Compound, Space group, Functional, Result
sodium tetrathiophosphate, I-42m, r2SCAN+rVV10, unit cell volume 364.6 Å³; number of formula units Z 2
Rb4CaCd3F12 (rubidium calcium cadmium fluoride), Im-3m, r2SCAN meta-GGA, unit cell volume 692.4 Å³; number of atoms in the cell 40
GaAlAs2 (gallium aluminum arsenide), Pmc21, r2SCAN meta-GGA, unit cell volume 182.7 Å³; number of atoms in the cell 8
half-Heusler HfPtGe, -, DFT (PBE), unit cell volume (12 atoms) 235.4 Å³
barium monosilicide, Cmcm, r2SCAN meta-GGA, unit cell volume (Z = 4) 255.1 Å³
"beta-antimony(III,V) oxide", -, PBE+D4, unit cell volume 317.9 Å³; number of atoms in the cell 24
TiNb2B4 (titanium niobium boride), Immm, DFT (PBEsol), unit cell volume 140.3 Å³; number of atoms in the cell 14; volume per atom 10.02 Å³
B32 LiIn, -, rVV10, unit cell volume (16 atoms) 334.9 Å³
Zr5Mn4Al, Pmmm, r2SCAN meta-GGA, unit cell volume (10 atoms) 189.2 Å³; volume per atom 18.92 Å³
BeZnO2 (beryllium zinc oxide), I-42d, PET-MAD-S 1.6 (machine-learned potential), unit cell volume 143.8 Å³; number of atoms in the cell 16
Ag-Al compound AgAl, P63/mmc, PET-OMat-S (machine-learned potential), unit cell volume (Z = 2) 67.47 Å³; volume per atom 16.87 Å³
ReCoSi (rhenium cobalt silicide), P-62m, DFT (PBEsol), unit cell volume (9 atoms) 107.6 Å³; volume per atom 11.95 Å³
Sc4Po3Te, Pm-3m, r2SCAN meta-GGA, unit cell volume (Z = 1) 218.7 Å³; volume per atom 27.34 Å³
Ni-Fe compound Ni3Fe, R-3m, PET-OMat-S (machine-learned potential), unit cell volume (hexagonal axes) 131.7 Å³; number of atoms in the cell 12
Cr3Sn, Pm-3n, r2SCAN+rVV10, unit cell volume 106.5 Å³; number of atoms in the cell 8
Hg-Rh-Ni-In compound HgRhNiIn, F-43m, HSE06 hybrid DFT, unit cell volume 254.2 Å³; number of atoms in the cell 16
Y2CS, P63/mmc, HSE06 hybrid DFT, unit cell volume 152.7 Å³; number of formula units Z 2
Ca-Y compound CaY3, P-6m2, DFT (PBEsol), unit cell volume 131.8 Å³; number of atoms in the cell 4; volume per atom 32.96 Å³
Sr2Mg2Au2Si3Ge, C2, DFT (PBEsol), unit cell volume (20 atoms) 405.4 Å³
Pr5C2Br8, P-1, r2SCAN+rVV10, unit cell volume (Z = 4) 1834 Å³
Ta-Nb compound Ta5Nb4, Fmmm, PET-MAD-S 1.6 (machine-learned potential), unit cell volume 655.9 Å³; number of atoms in the cell 36
H2Cd2SiO5, Imm2, DFT (PBEsol), unit cell volume (Z = 4) 557.2 Å³
Ce5Sb4As, I4/mmm, r2SCAN+rVV10, unit cell volume 649.0 Å³; number of atoms in the cell 20
3R-ScAgO2, -, optB88-vdW, "unit cell volume (hexagonal axes, 12 atoms) 168.4 Å³"
NaAg3HfTe4 (sodium silver hafnium telluride), P-43m, r2SCAN meta-GGA, unit cell volume 292.8 Å³; number of formula units Z 1
Rb2CuSbCl6, P-3m1, DFT (PBEsol), unit cell volume 270.9 Å³; number of atoms in the cell 10
CdNpO4 (cadmium neptunium oxide), Cmmm, r2SCAN+U, unit cell volume (Z = 2) 168.6 Å³
Ag3As2, R-3m, r2SCAN+rVV10, unit cell volume (hexagonal axes) 336.6 Å³; number of formula units Z 3; volume per atom 22.44 Å³
K2BeGeTe4, I-4, PET-OMat-S (machine-learned potential), unit cell volume 559.3 Å³; number of atoms in the cell 16
cubic yttrium(III) oxide, -, PBE0, unit cell volume (Z = 16) 1187 Å³
fcc platinum, -, PW91, unit cell volume (4 atoms) 62.71 Å³
Ta2NbCN2, Pm, MACE-MPA-0 (machine-learned potential), unit cell volume 70.07 Å³; number of formula units Z 1; volume per atom 11.68 Å³